First-principles data

PET-MAD-S 1.6 (machine-learned potential) predicts that Y<sub>6</sub>ScInN<sub>8</sub> in C2/m has a conventional cell volume of 449.0 Å³ and a number of formula units Z of 2.

PET-OMAD-S (machine-learned potential) gives ScInGaN<sub>3</sub> in P3m1 a conventional cell volume of 66.26 Å³ and a number of formula units Z of 1.

PBEsol predicts that Pd<sub>3</sub>Te<sub>2</sub> in R32 has a conventional cell volume (hexagonal axes, Z = 3) of 311.8 Å³ and a volume per atom of 20.79 Å³.

PBE gives ZrS<sub>2</sub> (zirconium disulfide) in P4<sub>2</sub>/nmc a conventional cell volume of 124.9 Å³ and a number of formula units Z of 2.

PBE predicts that zinc-blende titanium carbide in F-43m has a conventional cell volume of 106.1 Å³ and a number of formula units Z of 4.

r²SCAN gives Ca<sub>3</sub>Ni<sub>2</sub>Pd<sub>7</sub> in R-3m a conventional cell volume (hexagonal axes, Z = 3) of 633.6 Å³.

PET-OMat-S (machine-learned potential) predicts that zinc-blende ZnS in F-43m has a conventional cell volume (Z = 4) of 161.6 Å³ and a volume per atom of 20.21 Å³.

MACE-MPA-0 (machine-learned potential) gives Sr8RuIrO12 in R-3 a conventional cell volume (hexagonal axes) of 1008 Å³ and a number of atoms in the cell of 66.

r²SCAN predicts that CuAg<sub>5</sub> in P4/mmm has a conventional cell volume (6 atoms) of 97.92 Å³ and a volume per atom of 16.32 Å³.

r²SCAN gives Y<sub>2</sub>CH in I4<sub>1</sub>/amd a conventional cell volume of 263.8 Å³ and a number of atoms in the cell of 16.

r²SCAN gives Ba<sub>2</sub>CrN<sub>3</sub> in Cmcm a conventional cell volume (24 atoms) of 445.7 Å³.

PBEsol gives VIrRhZn in Imm2 a conventional cell volume of 106.4 Å³ and a number of formula units Z of 2.

r2SCAN+U gives SrSmCoO4 (strontium samarium cobalt oxide) in I4mm a conventional cell volume of 170.2 Å³ and a number of atoms in the cell of 14.

r2SCAN+U gives NaMnO<sub>2</sub> (sodium manganese dioxide) in P4/mmm a conventional cell volume of 45.40 Å³ and a number of atoms in the cell of 4.

SCAN gives Ru2PtAl3 in Cmmm a conventional cell volume (12 atoms) of 157.8 Å³ and a volume per atom of 13.15 Å³.

LDA predicts that B3 beryllium sulfide has a conventional cell volume (8 atoms) of 111.0 Å³ and a volume per atom of 13.87 Å³.

r²SCAN predicts that PbSiGe<sub>6</sub> in Amm2 has a conventional cell volume (16 atoms) of 392.0 Å³.

r²SCAN gives SrN<sub>2</sub> (strontium diazenide) in C2/c a conventional cell volume of 184.8 Å³ and a number of atoms in the cell of 12.

optB88-vdW gives CdIn<sub>2</sub>S<sub>4</sub> (cadmium indium sulfide) in Fd-3m a conventional cell volume (56 atoms) of 1327 Å³ and a volume per atom of 23.70 Å³.

MS-PBEl gives K2PtSe2 in C2/m a conventional cell volume of 284.2 Å³ and a number of formula units Z of 2.

r²SCAN predicts that gamma-zirconium monohydride has a conventional cell volume of 52.40 Å³ and a number of atoms in the cell of 4.

HSE06 predicts that Be<sub>2</sub>Ge<sub>2</sub>As<sub>3</sub>P in C2 has a conventional cell volume of 305.6 Å³ and a number of formula units Z of 2.

r²SCAN predicts that B<sub>2</sub>NP in P-4m2 has a conventional cell volume (4 atoms) of 34.84 Å³ and a volume per atom of 8.709 Å³.

HSE06 gives Sc<sub>3</sub>B<sub>2</sub>N<sub>5</sub> in I-4m2 a conventional cell volume of 208.9 Å³, a number of formula units Z of 2 and a volume per atom of 10.45 Å³.